Computed values

r2SCAN+rVV10 run on MgMnTe2 (Imm2) finished: conventional cell volume = 402.7 Å³, number of atoms in the cell = 16, volume per atom = 25.17 Å³
DFT (r2SCAN) run on CsSiS3 (P-1, #2) finished: conventional cell volume (10 atoms) = 283.8 Å³
PBE+D3(BJ) run on AlB3N2As2 (Imm2, #44) finished: conventional cell volume = 238.8 Å³, number of formula units Z = 2, volume per atom = 14.92 Å³
rev-vdW-DF2 run on Al2NP (P-3m1) finished: conventional cell volume = 47.60 Å³, number of formula units Z = 1
DFT (PBEsol) run on Mg4Nb4FeRu3Ni4 (P-43m, #215) finished: conventional cell volume = 226.4 Å³, number of formula units Z = 1
SevenNet-0 (machine-learned potential) run on Sn3PO4F3 (R3, #146) finished: conventional cell volume (hexagonal axes, Z = 3) = 623.4 Å³, volume per atom = 18.89 Å³
PET-OMAD-S+D3(BJ) (machine-learned potential) run on epsilon-indium(II) selenide finished: conventional cell volume = 218.6 Å³, number of atoms in the cell = 8, volume per atom = 27.32 Å³
r2SCANh run on 1T-TiSe2 (P-3m1) finished: conventional cell volume (3 atoms) = 69.66 Å³, volume per atom = 23.22 Å³
DFT (r2SCAN) run on SrNi (P6_3/mmc, #194) finished: conventional cell volume (12 atoms) = 357.5 Å³
DFT (PBEsol) run on LaNiGa3 (I4mm) finished: conventional cell volume (Z = 2) = 184.2 Å³, volume per atom = 18.42 Å³
PET-OMat-S (machine-learned potential) run on GeSi2 (I-4m2) finished: conventional cell volume = 256.7 Å³, number of formula units Z = 4
DFT (r2SCAN) run on CsSbO3 (R-3, #148) finished: conventional cell volume (hexagonal axes) = 602.1 Å³, number of formula units Z = 6, volume per atom = 20.07 Å³